compound & symmetry & case & method & remark & formation energy (E_F = E_g/2) [eV] \\
\hline
CaGa2As2 & R-3m & Ca vacancy, in the growth that favours it most & r²SCAN with HSE06 band edges & further charges may be stable & -0.35 \\
K2Zr(BO3)2 & R-3m & point defect Nd_K, under the most favorable growth conditions for the defect & r²SCAN with HSE06 band edges & further charges may be stable & -0.41 \\
CuZn3InS5 & P1 & point defect Sn_In, 1a site, fractional coordinates 1.0, 0.6, 0.2, growth limit where the defect forms most readily & r²SCAN with HSE06 band edges & - & 0.56 \\
P2TeS6 & R3 & point defect As_S, 9b site (0, 0.68, 0.14), under growth conditions most favorable to the defect & r²SCAN+rVV10 with HSE06 band edges & - & 1.47 \\
spinel tritin tetranitride & Fd-3m, no. 227 & Nd substituting for Sn, Wyckoff position 8a at (0.12, 0.12, 0.12), chemical potentials set by the host's decomposition phases & r²SCAN with HSE06 band edges & - & 1.75 \\
beta-gallium(II) selenide & P63/mmc & point defect H_i, under the most favorable growth conditions for the defect & r²SCAN+rVV10 with HSE06 band edges & - & 1.76 \\
Bi3In4S10 & P-1 & In vacancy, site 2i at 0.13 0.88 0.06, in the growth that favours it most & r²SCAN with HSE06 band edges & further charges may be stable & 1.84 \\
Mg2ZnSe2S & Cmc21 & point defect S_Se, under the most favorable growth conditions for the defect & r²SCAN with HSE06 band edges & - & 0.13 \\
NaCl-type strontia & - & point defect Fe_Sr, under the most favorable growth conditions for the defect & r²SCAN with HSE06 band edges & - & 1.69 \\
Bi3InO6 & R-3 & point defect V_O, 18f site at (0.06, 0.2, 0.39), most favorable growth conditions for the defect & r²SCAN with HSE06 band edges & further charges may be stable & 0.78 \\
LiNb6Cl19 & Pmma & point defect Se_Cl, 4j site at (0.15, 0.5, 0.93), most favorable growth conditions for the defect & r²SCAN+rVV10 with HSE06 band edges & - & 0.40 \\
YSbSe3 & P21/m & point defect Te_Sb, under the most favorable growth conditions for the defect & r²SCAN+rVV10 with HSE06 band edges & - & 0.99 \\
Ba2BiInS5 & Cmc21 & point defect H_i, under the most favorable growth conditions for the defect & r²SCAN+rVV10 with HSE06 band edges & - & 1.24 \\
Mg2Al2S5 & P-3m1 & point defect Mg_Al, under the most favorable growth conditions for the defect & r²SCAN+rVV10 with HSE06 band edges & further charges may be stable & -0.35 \\
Mg2InPN4 & Pmn21 & point defect V_N, Wyckoff site 4b, x = 0.21, y = 0.82, z = 0.1, at equilibrium with the host's decomposition phases & r²SCAN with HSE06 band edges & - & 2.39 \\
C18H15CrNO3 & P-1 & point defect S_O, 2i, frac. coords. 0.41 0.1 0.03, atomic μ fixed by the host's decomposition phases & r²SCAN+rVV10 with HSE06 band edges & - & 0.96 \\
Sr2CuGaO3S & P4/nmm & point defect Si_Ga, under the most favorable growth conditions for the defect & r²SCAN with HSE06 band edges & - & 2.48 \\
monoclinic rubidium tantalate & C2/m & point defect C_O, Wyckoff position 4i (0.12, 0, 0.45), at the chemical potential limit that most favours the defect & r²SCAN with HSE06 band edges & - & 3.38 \\
K3Au3Sb2 & R-3m & point defect K_i, under the most favorable growth conditions for the defect & r²SCAN+rVV10 with HSE06 band edges & - & 0.81 \\
yttrium ultraphosphate & C2/c & point defect S_O, 8f site at (0.08, 0.07, 0.09), most favorable growth conditions for the defect & r²SCAN with HSE06 band edges & further charges may be stable & 0.95 \\
AgCuGeSe3 & Cc & point defect H_i, under the most favorable growth conditions for the defect & r²SCAN with HSE06 band edges & further charges may be stable & 1.14 \\
arsenopyrite-type RuSbS & - & point defect Se_S, under the most favorable growth conditions for the defect & r²SCAN with HSE06 band edges & - & 0.12 \\
Ga2Al2As2O9 & Pbam & Se on As's site, in the growth that favours it most & r²SCAN with HSE06 band edges & - & 1.85 \\
luzonite-type InGa3N4 & - & point defect Sn_In, reservoirs: phases into which the host would decompose & r²SCAN with HSE06 band edges & further charges may be stable & -0.56 \\